Calculations on MgCd2 in Fmmm with LDA yield a N(E) within ~0.4 eV of EF of 0.372 states/eV per atom.
With r2SCAN, we obtain for AsCoHf in Pnma, #62 a C44 of 102 GPa, a C55 of 111 GPa and a C66 of 123 GPa.
Calculations on the point defect Ru_{i} in ordered PbZr0.5Ti0.5O3 in R3m, #160 with r²SCAN with HSE06 band edges (remark: further charges may be stable) yield a ZPL position for hole capture by a center of charge +1 of 2.11 eV, an E_rel (h⁺ capture at q = +1) of 0.57 eV, a mean phonon energy Eph for capture of a hole by the +1 charge state of 47 meV, a Huang–Rhys factor S (lower bound, hole capture, q = +1) of 12.0, a classical hole capture barrier from the configuration coordinate diagram (initial charge +1) of 1.05 eV and a PL peak position for radiative hole capture by the +1 charge state of 1.55 eV.
With r²SCAN, against HSE06's band edges, we obtain for the point defect As_{Se} in AlCuS3Se2Zn3 in C222, #21 (remark: with a trapped carrier that spread in a larger cell) an acceptor ionization energy ΔEA from the valence band edge of 0.26 eV and an energy separation between the deepest defect level and the nearest band edge of 0.26 eV.
With derived from AMSET without the carriers' screening of phonons (r²SCAN's bands fitted to HSE06's, with spin-orbit coupling), and from the phonons' Boltzmann equation (r²SCAN+rVV10), we obtain for CsNaSn2Sb2 in R-3m an n-type zT_max at 600 K with κ_lat extrapolated from 300 K of 1.91.
Calculations on Hf2Te3 in Immm with a learned potential, on a structure that the potential relaxed and DFT didn't yield an equilibrium volume V0 from ML force field relaxation only (no DFT relaxation) of 26.57 Å³/atom, a ΔEf with both energy and relaxation from an ML potential instead of DFT of -0.846 eV atom⁻¹ and a ΔE_MLIP vs. competing phases (MLIP-relaxed, not DFT-relaxed) of 114 meV per atom.
Calculations on the point defect O_{i} in beta-strontium aluminate in P63, #173 with r²SCAN with HSE06 band edges (remark: further charges may be stable) yield a (−1/0) CTL above the VBM of 2.50 eV, a (−1/0) CTL below the CBM of 3.33 eV, a (−2/−1) CTL above the VBM of 2.99 eV and a (−2/−1) CTL below the CBM of 2.84 eV.
Calculations on ordered Hf0.75Zr0.25Nb2 in R3m, #160 with r2SCAN yield a plasma frequency of 4.05 eV, a root-mean-square Fermi velocity of 2.56 ×10⁵ m/s, a resistivity–mean free path product (ρλ) of 8.45 ×10⁻¹⁶ Ω m², a minimum plasma frequency of 3.82 eV, a Drude plasma energy (maximum over directions) of 4.16 eV and an electrical resistivity times electron mean free path (ρ·λ) for transport along the best axis of 8.04 ×10⁻¹⁶ Ω m².